DFT results

## EuBr3 (Cmcm)
r2SCAN+rVV10 results
barrier to sliding: 4.74 meV/Å²
barrier to sliding, at the harder gap if there are two: 4.74 meV/Å²

## Cd2MnTe3 (P63mc)
MACE-MPA-0 (machine-learned potential) results
remark: not the ground state; without LO-TO splitting
highest zone-center phonon: 173 cm-1

## Nb3Te (Pm-3n)
r²SCAN results
highest phonon energy: 33 meV

## LaMgSi (Pnma)
r²SCAN results
resistivity times mean free path along worst axis: 40.8 ×10⁻¹⁶ Ω m²

## ZrAg2 (I4/mmm)
r²SCAN results
field gradient Vzz (Zr): 4.55 ×10²¹ V/m²
field gradient's asymmetry (Zr): 0.00
quadrupole coupling size (Zr): 19.4 MHz
highest NQR line (Zr): 5.81 MHz
field gradient Vzz (Ag): -0.06 ×10²¹ V/m²
field gradient's asymmetry (Ag): 0.00

## Ag2Th2N2TeSe (P4mm)
r²SCAN results
volume: 21 Å³/atom

## CdZnGe2As4 (I-4), mobile holes (h⁺)
r2SCAN+SOC results
remark: The undoped crystal's own electrons and holes change the coefficient by 10 μV/K or more up to 10¹⁹ per cm³ at 600 K and up to 10¹⁹ at 900 K, and the second set's often at heavier doping and lower temperature too. Those values, of which some even have their sign reversed, hang on the gap, and on giving electrons and holes the same relaxation time. r2SCAN usually makes a gap too narrow. HSE06 gives these bands a gap of 0.69 eV
Seebeck coefficient at 600 K (doping 1e+18 per cm³): 121 μV/K
Seebeck coefficient at 600 K (doping 1e+19 per cm³): 351 μV/K
Seebeck coefficient at 600 K (doping 1e+20 per cm³): 190 μV/K
Seebeck coefficient at 600 K (doping 1e+21 per cm³): 81 μV/K

## BaCa2Zn4 (Immm)
r²SCAN results
electrons per atom (filled shells, Ba 5p): 6.0
band centre from the Fermi level (filled shells, Ba 5p): -13.83 eV
electrons per atom (filled shells, Zn 3d): 10
band centre from the Fermi level (filled shells, Zn 3d): -7.39 eV

## LiMn2Cr3O8 (R3m)
r2SCAN+U results
formation energy: -2.3 eV/atom

## MgTaCo2 (P4/mmm)
r²SCAN results
interband ε2 (0.5 eV): 9.2
interband ε2 (0.75 eV): 24
interband ε2 (1 eV): 25
interband ε2 (1.25 eV): 20
interband ε2 (1.5 eV): 16
interband ε2 (2 eV): 22

## CaI2/SnSe2 bilayer
r2SCAN+rVV10 results
binding energy: 9.44 meV/Å²
spacing: 3.70 Å
interface dipole: -0.0710 eV

## nickel(II) sulfate (Pmn2_1)
r2SCAN+U results
energy above hull: 49 meV/atom
density: 4.09 g/cm³
measured: NiSO4 (orthorhombic (I), Cmcm): density 4.01 g/cm³ (X-ray density, X-ray diffraction)